Q: What does HSE06+BSE give for ScAlCO [P63mc] (+1.6% uniaxial strain parallel to [1-100])?
A: The lowest direct exciton binding energy is 0.308 eV and the real part of the complex refractive index at 589 nm with excitonic effects is 3.022.

Q: What does HSE06+BSE give for In2ZrBr6 [R-3]?
A: The lowest direct exciton binding energy is 0.584 eV and the lowest optically allowed excitonic transition energy is 2.465 eV.

Q: What does HSE06+BSE give for SiCl4 [C2/c]?
A: The lowest direct exciton binding energy is 2.458 eV, the lowest optically allowed excitonic transition energy is 5.668 eV, the energy at which optical absorption first reaches 10 per micrometre is 5.534 eV, the reflectivity at 589 nm is 6.666 % and the refractive index at a wavelength of 589 nm is 1.696.

Q: What does G0W0+BSE give for alpha-cristobalite GeO2?
A: The lowest direct exciton binding energy is 0.847 eV and the real part of the complex refractive index at 589 nm with excitonic effects is 1.726.
As measured, GeO2 (phase not stated) has a refractive index of 2.016 (at 589 nm, 6-coordinate polymorph).

Task: estimate the G0W0+BSE result for K3AgCl4 [Cmmm].
Answer: lowest direct exciton binding energy 1.518 eV and real part of the complex refractive index at 589 nm with excitonic effects 1.704

Q: What does HSE06+BSE give for KHCO3 [P-1]?
A: The lowest direct exciton binding energy is 3.644 eV and the real part of the complex refractive index at 589 nm with excitonic effects is 1.605.

Task: estimate the G0W0+BSE result for CsH2I [Pmmn].
Answer: lowest direct exciton binding energy 1.087 eV, lowest optically allowed excitonic transition energy 5.467 eV and real part of the complex refractive index at 589 nm with excitonic effects 1.782

Q: What does HSE06+BSE give for CaV2O6 [C2/m] (biaxially strained by -4.5% in the (001) plane)?
A: The lowest direct exciton binding energy is 1.821 eV, the lowest optically allowed excitonic transition energy is 2.793 eV and the real part of the complex refractive index at 589 nm with excitonic effects is 2.166.

Task: estimate the HSE06+BSE result for RbLiGeF6 [P312] (biaxially strained by +1% in the (11-20) plane).
Answer: lowest direct exciton binding energy 3.213 eV, lowest optically allowed excitonic transition energy 6.319 eV, energy at which optical absorption first reaches 10 per micrometre 6.137 eV, reflectivity at 589 nm 3.243 % and refractive index at a wavelength of 589 nm 1.439

Q: What does HSE06+BSE give for C3H9ClSn [P21/m] (at 2 GPa)?
A: The lowest direct exciton binding energy is 1.393 eV, the lowest optically allowed excitonic transition energy is 4.859 eV and the real part of the complex refractive index at 589 nm with excitonic effects is 1.855.

Q: What does HSE06+BSE give for a free-standing 2D crystal of InCl3?
A: The lowest direct exciton binding energy is 2.156 eV and the lowest optically allowed excitonic transition energy is 3.298 eV.

Q: What does HSE06+BSE give for PbTaNbO6 [Cm]?
A: The lowest direct exciton binding energy is 0.561 eV, the lowest optically allowed excitonic transition energy is 3.603 eV and the real part of the complex refractive index at 589 nm with excitonic effects is 2.256.

Task: estimate the HSE06+BSE result for Ba3CaTa2O9 [P-3m1].
Answer: lowest direct exciton binding energy 0.658 eV and real part of the complex refractive index at 589 nm with excitonic effects 2.186

Q: What does HSE06+BSE give for Ba2HgO2Br2 [C2/m] (+1.2% uniaxial strain parallel to [001])?
A: The lowest direct exciton binding energy is 1.323 eV, the lowest optically allowed excitonic transition energy is 4.534 eV and the real part of the complex refractive index at 589 nm with excitonic effects is 2.083.

Task: estimate the HSE06+BSE result for Ca3P2O8 [C2/m].
Answer: lowest direct exciton binding energy 0.825 eV and real part of the complex refractive index at 589 nm with excitonic effects 1.816
Experiment gives Ca3P2O8 (whitlockite, R3c) a refractive index of 1.6 (at 589 nm).

Task: estimate the HSE06+BSE result for M'-LuTaO4 [P2/c] (remark: doubtful).
Answer: lowest direct exciton binding energy 1.089 eV, lowest optically allowed excitonic transition energy 5.194 eV, energy at which optical absorption first reaches 10 per micrometre 5.276 eV, reflectivity at 589 nm 14.14 % and refractive index at a wavelength of 589 nm 2.205

Task: estimate the HSE06+BSE result for scheelite-type BaMoO4 [I41/a] (biaxially strained by -0.75% in the (001) plane).
Answer: lowest direct exciton binding energy 2.025 eV, lowest optically allowed excitonic transition energy 3.892 eV and real part of the complex refractive index at 589 nm with excitonic effects 1.953

Q: What does HSE06+BSE give for CsScMnI6 [P312]?
A: The lowest direct exciton binding energy is 1.073 eV and the lowest optically allowed excitonic transition energy is 2.448 eV.

Q: What does HSE06+BSE give for C3BrN [P21/m] (at 2 GPa)?
A: The lowest direct exciton binding energy is 1.950 eV and the real part of the complex refractive index at 589 nm with excitonic effects is 2.130.

Q: What does HSE06+BSE give for elpasolite Cs2KGaF6?
A: The lowest direct exciton binding energy is 2.048 eV, the lowest optically allowed excitonic transition energy is 7.075 eV and the real part of the complex refractive index at 589 nm with excitonic effects is 1.546.

Q: What does HSE06+BSE give for RbHgBiBr3Cl3 [P1]?
A: The lowest direct exciton binding energy is 0.940 eV, the lowest optically allowed excitonic transition energy is 2.854 eV and the real part of the complex refractive index at 589 nm with excitonic effects is 2.173.

Task: estimate the HSE06+BSE result for MgLa2HfO6 [R3] (remark: doubtful).
Answer: lowest direct exciton binding energy 0.687 eV, lowest optically allowed excitonic transition energy 5.752 eV and real part of the complex refractive index at 589 nm with excitonic effects 2.128

Q: What does HSE06+BSE give for CsLiGeF6 [P312]?
A: The lowest direct exciton binding energy is 3.025 eV, the lowest optically allowed excitonic transition energy is 6.406 eV and the real part of the complex refractive index at 589 nm with excitonic effects is 1.488.

Task: estimate the HSE06+BSE result for K2NaYCl6 [R-3] (biaxially strained by +3% in the (0001) plane).
Answer: lowest direct exciton binding energy 1.869 eV, lowest optically allowed excitonic transition energy 4.860 eV, energy at which optical absorption first reaches 10 per micrometre 4.869 eV, reflectivity at 589 nm 7.453 % and refractive index at a wavelength of 589 nm 1.751

Q: What does G0W0+BSE give for RbLiWO4 [I-4]?
A: The lowest direct exciton binding energy is 2.730 eV, the lowest optically allowed excitonic transition energy is 4.701 eV and the real part of the complex refractive index at 589 nm with excitonic effects is 1.651.

Q: What does HSE06+BSE give for RbKCl2 [R-3m]?
A: The lowest direct exciton binding energy is 1.106 eV, the lowest optically allowed excitonic transition energy is 5.182 eV and the real part of the complex refractive index at 589 nm with excitonic effects is 1.683.

Task: estimate the HSE06+BSE result for InGaWO6 [P-31c].
Answer: lowest direct exciton binding energy 0.651 eV, lowest optically allowed excitonic transition energy 3.748 eV and real part of the complex refractive index at 589 nm with excitonic effects 2.382

Q: What does HSE06+BSE give for CsLuGaF7 [Amm2] (remark: doubtful)?
A: The lowest direct exciton binding energy is 1.632 eV and the real part of the complex refractive index at 589 nm with excitonic effects is 1.622.

Q: What does HSE06+BSE give for GeSiN2O [Cm] (+1.5% biaxial strain in the (001) plane)?
A: The lowest direct exciton binding energy is 0.507 eV, the lowest optically allowed excitonic transition energy is 4.793 eV and the real part of the complex refractive index at 589 nm with excitonic effects is 2.001.

Q: What does HSE06+BSE give for Ba3SrNb2O9 [P-3m1] (+2.4% biaxial strain in the (0001) plane, other dimensions held)?
A: The lowest direct exciton binding energy is 0.742 eV, the lowest optically allowed excitonic transition energy is 3.807 eV and the real part of the complex refractive index at 589 nm with excitonic effects is 2.192.

Q: What does HSE06+BSE give for scheelite-type YVO4?
A: The lowest direct exciton binding energy is 1.271 eV, the lowest optically allowed excitonic transition energy is 3.525 eV and the real part of the complex refractive index at 589 nm with excitonic effects is 2.213.
In the lab, YVO4 (tetragonal, I41/amd) shows a refractive index of 2.1 (single crystal, average index).

Task: estimate the HSE06+BSE result for ecandrewsite (ZnTiO3) (biaxially strained by +3% in the (0001) plane).
Answer: lowest direct exciton binding energy 0.452 eV, lowest optically allowed excitonic transition energy 4.296 eV and real part of the complex refractive index at 589 nm with excitonic effects 2.428